Pb$_6$S$_2$SeTe$_3$ [Pmmm, no. 47] / r2SCAN / unit cell volume (Z = 1): 378.1 Å³
cubic BaF$_2$ [Fm$\bar{3}$m, no. 225] / PBEsol / unit cell volume (12 atoms): 230.4 Å³ / volume per atom: 19.20 Å³
Y$_4$Bi$_8$Ta$_3$WO$_{28}$ [P2/m, no. 10] / r2SCAN / unit cell volume (44 atoms): 621.3 Å³
GaN / PET-MAD-S 1.6+D3(BJ) (machine-learned potential) / unit cell volume (Z = 2): 45.07 Å³
Hf$_2$VC$_3$ [P$\bar{3}$m1, no. 164] / PBEsol / unit cell volume (6 atoms): 66.14 Å³
wurtzite CdSe / PBEsol / unit cell volume (Z = 2): 113.0 Å³
SrGaAlSe4 [P4/nbm] / MACE-MPA-0 (machine-learned potential) / unit cell volume (Z = 2): 389.5 Å³
AgLuAu2Cl6 [P-1] / r2SCAN / unit cell volume (Z = 1): 259.7 Å³ / volume per atom: 25.97 Å³
Sc$_2$Mo$_4$Al$_3$C$_3$ [Cmcm, no. 63] / SevenNet-0 (machine-learned potential) / unit cell volume: 690.6 Å³ / number of atoms in the cell: 48 / volume per atom: 14.39 Å³
Sc$_{16}$O$_{21}$ [P$\bar{1}$, no. 2] / r2SCAN / unit cell volume (Z = 2): 953.9 Å³
CsRbLiCdF$_6$ [F$\bar{4}$3m, no. 216] / MS0 / unit cell volume (40 atoms): 634.6 Å³
BaCaAg2P2 [P-3m1] / r²SCAN-L / unit cell volume (6 atoms): 139.8 Å³
CsYSn2O6 [I-42m] / PBEsol / unit cell volume (20 atoms): 269.8 Å³
NiBe$_3$ [Pm$\bar{3}$m, no. 221] / r2SCAN / unit cell volume: 33.52 Å³ / number of atoms in the cell: 4
MgTiPd$_2$ [Fm$\bar{3}$m, no. 225] / r2SCAN / unit cell volume: 250.2 Å³ / number of formula units Z: 4
Ga$_7$AlP$_6$Sb$_2$ [Pm, no. 6] / PBEsol / unit cell volume: 353.3 Å³ / number of atoms in the cell: 16
Sr$_3$FeRhO$_6$ [R$\bar{3}$c, no. 167] / r2SCAN / unit cell volume (hexagonal axes): 874.5 Å³ / number of atoms in the cell: 66 / volume per atom: 13.25 Å³
MnI$_2$ [P$\bar{3}$m1, no. 164] / r²SCAN+rVV10 / unit cell volume: 100.7 Å³ / number of formula units Z: 1
Sb$_2$S$_2$Se [R$\bar{3}$m, no. 166] / r²SCAN+rVV10+SOC / unit cell volume (hexagonal axes): 379.1 Å³ / number of formula units Z: 3
hcp Cd / r2SCAN / unit cell volume: 43.63 Å³ / number of atoms in the cell: 2 / volume per atom: 21.81 Å³
ThPa$_9$ [P4/nmm, no. 129] / PBEsol / unit cell volume: 482.6 Å³ / number of atoms in the cell: 20
CsKO$_2$ [C2/c, no. 15] / r2SCAN / unit cell volume: 364.6 Å³ / number of formula units Z: 4 / volume per atom: 22.79 Å³
1T-VBr$_2$ / r2SCAN / unit cell volume (3 atoms): 80.25 Å³ / volume per atom: 26.75 Å³
chalcopyrite AgGaTe$_2$ / r²SCANh / unit cell volume: 489.1 Å³ / number of formula units Z: 4